| Crystal | Symmetry | Theory | Compression modulus [GPa] |
|---|---|---|---|
| MnV3Sb2(PO4)6 | P1, triclinic | r²SCAN+U | 55 |
| SrVO3Cl | Pnma | r2SCAN | 65 |
| KTa14Si14N35 | P-6 | r²SCAN+rVV10 | 94 |
| TiRh6Ge | P4/mmm, tetragonal | r2SCAN | 248 |